{"formula": "trigonal Mo₂TiSi₂C₅", "sg": "P3m1, trigonal", "xc": "PET-OMat-S (machine-learned potential)", "arithmetic mean of the Voigt and Reuss shear moduli [GPa]": 54.43, "polycrystalline Young's modulus (Hill) [GPa]": 148.9, "second-order elastic constant C11 [GPa]": 282.1, "second-order elastic constant C12 [GPa]": 123.4, "second-order elastic constant C13 [GPa]": 129.7, "second-order elastic constant C33 [GPa]": 369.7}
{"formula": "α-quartz SiO₂", "sg": "P3₂21, trigonal", "case": "Mg substituting for Si paired with As substituting for Si (Mg_Si–As_Si)", "xc": "DFT-HSE06", "remark": "As_Si–Mg_Si(-3) has rearranged away from the named sites; the host may rearrange around As_Si–Mg_Si(-3); As_Si–Mg_Si(-3) may not be converged", "spin magnetic moment in the -3 charge state [Bohr magnetons]": 0}